First-principles data

ordered Sn$_2$Te$_2$Se$_{0.5}$S$_{0.5}$ (P2/m)
functional: PET-MAD-S 1.6 (machine-learned potential)
remark: doubtful: it includes the strain energy of another functional's geometry
energy of mixing ΔE$_{mix}$ (reference states: Sn$_2$Te$_2$Se and Sn$_2$Te$_2$S, both in space group R$\bar{3}$m): 1.852 meV/atom